Simulation summary

With r2SCAN+rVV10, we obtain for trigonal WMoSe₃S (space group P3m1) a shear modulus of 38.0 GPa, a Young's modulus E of 92.0 GPa, a Poisson ratio of 0.21, a ρ of 7.60 g/cc, a modulus of hydrostatic compression of 39.6 GPa and a universal elastic anisotropy index of 4.6.
With HSE06, we obtain for TlMgGaO4 (space group R3m) a calculated lowest direct bandgap of 2.42 eV, a calculated electronic band gap Eg with SOC included of 2.36 eV and a calculated spin-orbit-corrected direct band-gap energy of 2.36 eV.
With diffusion Monte Carlo on cohesion (with LDA's fixed nodes), we obtain for CaIrO3-type sodium magnesium trifluoride an atomisation energy per atom calculated with diffusion QMC of 4.54 eV/atom.
With HSE06, we obtain for monoclinic Ba₄CaCo₂N₄ (space group P2₁/c) a calculated bandgap energy of 0.94 eV.
With HSE06, we obtain for monoclinic MnScCl₆ (space group C2) a largest sphere-integrated Mn moment magnitude of 3.73 Bohr magnetons.
With r2SCAN+rVV10, we obtain for the (001) face of monoclinic ammonium heptafluoroprotactinate(V) (space group P2₁/c) (terminated by a half layer of H, with H beneath, from the bulk band edges) a CBM depth below vacuum of 3.32 eV.
With HSE06+D3, we obtain for C6H14N4O6 (space group P21/c) (+1.5% biaxial strain in the (100) plane) a calculated bandgap energy of 4.74 eV.
Calculations on the (0001) face of rhombohedral Li₇NbO₆ (space group R3) (terminated by 3 Li, with 3 O and Li beneath, from the bulk band edges) with r2SCAN yield a valence band maximum below the vacuum level of 4.49 eV.
Calculations on tetragonal MgZn₂WAs₄ (space group I4̄2m) with MACE-MPA-0 (machine-learned potential) (remark: without LO-TO splitting) yield an ω_max(Γ) of 252 cm⁻¹.
Calculations on triclinic C₁₄H₂₆N₂O₁₀ (space group P1) with r2SCAN+rVV10 yield an energy separation ΔE to the next valence band of 0.03 eV.
Calculations on electrons in rhombohedral Sr₄PtO₆ (space group R3̄c) with HSE06+SOC yield a maximum S²σ/τ at room temperature of 24 ×10¹⁰ W/(m K² s), a maximum S²σ/τ at 600 K of 31 ×10¹⁰ W/(m K² s) and a maximum S²σ/τ at 900 K of 31 ×10¹⁰ W/(m K² s).
With PET-OMat-S (machine-learned potential), we obtain for In_Cd (site 1 of 2) in rhombohedral Cd₂Zn₂S₃Se (space group R3m) (1 out of 8) a substitutional energy of 0.55 eV.
Calculations on orthorhombic Sr₂IrSi (space group Amm2) with r2SCAN yield a C_abs/V of a small sphere in water (400–700 nm) of 18 μm²/μm³ and a C_abs/V of a small sphere in water (700–1350 nm) of 5.4 μm²/μm³.
Calculations on electrons in triclinic Ba₂(C₃O₃N₃)(OCN) (space group P1̄) with HSE06+SOC yield a maximum S²σ/τ at room temperature of 8.9 ×10¹⁰ W/(m K² s), a maximum S²σ/τ at 600 K of 15 ×10¹⁰ W/(m K² s) and a maximum S²σ/τ at 900 K of 16 ×10¹⁰ W/(m K² s).
With r2SCAN, we obtain for orthorhombic Gd-211 (space group Pnma) an electron band mass of 12.00 m_0.
With r2SCAN+SOC, we obtain for NiSi64 (space group P-43m) (remark: The undoped crystal's own electrons and holes change the coefficient by 10 μV/K or more up to 10¹⁸ per cm³ at 600 K and up to 10¹⁹ at 900 K, and the second set's often at heavier doping and lower temperature too. Those values, of which some even have their sign reversed, hang on the gap, and on giving electrons and holes the same relaxation time. HSE06 gives these bands a gap of 0.98 eV) a 300 K thermoelectric power (TEP) without doping of 1 μV/K, a 600 K thermoelectric power (TEP) without doping of -20 μV/K and a 900 K thermoelectric power (TEP) without doping of -66 μV/K.
Calculations on CsLiSrI4 (space group P21/m) with r2SCAN+rVV10 yield a dNN(Li–I) of 2.66 Å, a dNN(Sr–I) of 3.25 Å and a dNN(Cs–I) of 3.67 Å.
With r2SCAN, we obtain for triclinic GaSiO₃ (space group P1) a ρ of 3.25 g/cc, a decomposition energy (negative if stable) of 113 meV/atom and a cohesive energy of the solid of 5.61 eV/atom.
Calculations on orthorhombic CeZr₂MoO₈ (space group Cmmm) with r2SCAN+U yield an E_above_hull of 120 meV/atom and a ρ of 5.72 g/cc.
Calculations on triclinic MgW₄O₁₂ (space group P1) with r2SCAN+U yield an average Bader volume of Mg of 5.3 Å3, an average Bader volume of W of 9.2 Å3 and an average Bader volume of O of 13.9 Å3.
Calculations on monoclinic CsTi₂Cl₇ (space group P2/c) with r2SCAN+U+rVV10 yield an unsigned quadrupole coupling constant (QCC) of Ti of 33.2 MHz and a highest nuclear quadrupole resonance frequency of titanium of 7.11 MHz.
Calculations on the (111) face of orthorhombic MnFeB (space group Cmcm) with r2SCAN yield a work function φ of 4.74 eV.
Calculations on monoclinic Sc₅PS₅ (space group C2/m) with r2SCAN yield an unscreened Drude plasma frequency ħω_p of 3.74 eV, a smallest principal Drude plasma energy ħω_p of 3.17 eV, a lowest plasmon frequency of 1.52 eV, a transparency bandwidth above the plasmon resonance of 0.00 eV, a solar absorptivity of the opaque material of 64 % and a VLT (10 nm film) of 77 %.
Calculations on orthorhombic HfZrTiRh (space group Imm2) with r2SCAN yield an unsigned quadrupole coupling constant (QCC) of Zr of 32.2 MHz, a highest nuclear quadrupole resonance frequency of zirconium of 9.63 MHz, a main component Vzz of the EFG tensor at Ti of 2.37 ×10²¹ V/m², a ηQ(Ti) of 0.87, an unsigned quadrupole coupling constant (QCC) of Ti of 14.2 MHz and a highest nuclear quadrupole resonance frequency of titanium of 2.79 MHz.
Calculations on rhombohedral SrCaZn₂ (space group R3m) with r2SCAN yield an E_above_hull of 21 meV/atom, a cohesive energy of the solid of 1.92 eV/atom and a ρ of 3.39 g/cc.
With r2SCAN, we obtain for tetragonal HfTi₂Pt₄Sb₄ (space group I4̄2m) (remark: signs depend on the cell's orientation) a piezoelectric stress coefficient e14 of -0.20 C/m2 and a piezoelectric stress coefficient e36 of -0.15 C/m2.
Calculations on holes in triclinic tetrasodium silicate (space group P1̄) with HSE06+SOC (remark: The holes are so heavy that they may hop rather than move in bands, which the calculation assumes) yield a maximum S²σ/τ at room temperature of 5.8 ×10¹⁰ W/(m K² s), a maximum S²σ/τ at 600 K of 7.2 ×10¹⁰ W/(m K² s) and a maximum S²σ/τ at 900 K of 7.1 ×10¹⁰ W/(m K² s).
With r2SCAN, we obtain for Ca5Mg2Zn (space group Pbam) a C_abs/V of a small sphere in water (400–700 nm) of 54 μm²/μm³ and a C_abs/V of a small sphere in water (700–1350 nm) of 4.7 μm²/μm³.
Calculations on Si₀.₆₆La₀.₃₄O₁.₂N₀.₄₂ glass with r2SCAN+rVV10 (remark: a learned potential made the glass; this method failed its lab check; its conductivities tend to be low) yield an Allen–Feldman κ at 600 K of 0.821 W/m·K.
With r2SCAN+rVV10, we obtain for rhombohedral Rb₃Pa₃HfSe₈ (space group R3̄m) a calculated bandgap energy of 0.05 eV.
Calculations on the cubic Ta (110)/monoclinic PrNbO₄ (010) contact with r2SCAN+rVV10 with HSE06 band edges (remark: this method failed a lab check: a barrier's change between two metals on one substrate; 4f levels left out) yield an n-type Schottky barrier height of 0.48 eV and a p-type Schottky barrier height of 4.75 eV.
Calculations on tetragonal Sr₂IrSbN (space group P4/mmm) with r2SCAN+rVV10 yield an unscreened Drude plasma frequency ħω_p of 4.95 eV, a smallest principal Drude plasma energy ħω_p of 2.07 eV, a lowest plasmon frequency of 12.12 eV, a −Re(ε)/Im(ε) at a wavelength of 633 nm of 0.22 and a solar absorptivity of the opaque material of 50 %.